DFT results

| Crystal | Space group | Case | Method | Remark | Result |
|---|---|---|---|---|---|
| RbZn₄P₃ | P4/mmm | - | HSE | - | electronic permittivity 7.96; refractive index 2.82; birefringence 0.520; reflectance below the gap 0.227; electronic polarisability 27.5 Å³ per formula unit |
| P63/mmc InSe(0001) on F-43m BN(110) | - | - | r2SCAN+rVV10 | - | work of separation 0.339 J/m²; shortest distance across 3.17 Å; interface dipole -0.148 eV |
| AlVO₄ (aluminium orthovanadate) | P1̄ | Cl(O), 2i position, fractional coordinates 0.48, 0.38, 0.29 | r2SCAN with HSE06 band edges | further charges may be stable | unpaired electrons (charge +1) 0.00; unpaired electrons (charge 0) 1 |
| TiMoGe2Si2 | F222 | - | vdW-DF3-opt2 | - | density of states within about 0.2 eV of the Fermi level 0.417 states/eV per atom |